DFT results

With r2SCAN meta-GGA, we obtain for NbTi3C2As2 (P3m1) a shear modulus G of 98.9 GPa, a Young's modulus (Y) of 253 GPa, a Poisson's ratio (μ) of 0.28, a ρ_calc of 6.30 g/cc, a bulk modulus under hydrostatic loading of 188 GPa and an elastic anisotropy index Aᵁ of 1.1.

Calculations on Rh2La3Ge4 (C2/m) with r2SCAN meta-GGA yield a shear modulus G of 44.5 GPa, a Young's modulus (Y) of 115 GPa, a Poisson's ratio (μ) of 0.29, a ρ_calc of 7.55 g/cc, a bulk modulus under hydrostatic loading of 89.3 GPa and an elastic anisotropy index Aᵁ of 0.64.